Calculated properties

Within G0W0 from r2SCAN+U, SrNi4O8 (space group R-3m) (start: r²SCAN+U) is found to have a conduction band edge spin splitting (G0W0 on r2SCAN+U) of 0.00 eV and a spin splitting ΔE_VBM (G₀W₀/r²SCAN+U) of 0.00 eV.